{"compound": "monoclinic C4H16I4N2O2Pb", "space_group": "P21/c, monoclinic", "system": "(100) surface, OH termination above H, H and H", "method": "r²SCAN+rVV10", "surface relaxation Δz of the outer H atoms (relative to the slab center, outward positive) [Å]": -0.61, "surface relaxation Δz of the outer O atoms (relative to the slab center, outward positive) [Å]": -0.46}
{"compound": "orthorhombic CoSO4", "space_group": "Pnma, orthorhombic", "system": "(110) surface, O termination above O", "method": "r²SCAN+U", "surface relaxation Δz of the outer O atoms (relative to the slab center, outward positive) [Å]": 0.06}
{"compound": "monoclinic Ni5Ge3", "space_group": "C2/c, monoclinic", "system": "(101) surface, NiGe termination above Ni3Ge", "method": "r2SCAN meta-GGA", "surface relaxation Δz of the outer Ni atoms (relative to the slab center, outward positive) [Å]": -0.25, "surface relaxation Δz of the outer Ge atoms (relative to the slab center, outward positive) [Å]": 0.03}
{"compound": "rhombohedral Ti3VTe8", "space_group": "R-3m, rhombohedral", "system": "(0001) surface, 4 Te termination above Ti3V", "method": "r²SCAN+rVV10", "surface relaxation Δz of the outer Te atoms (relative to the slab center, outward positive) [Å]": 0.00}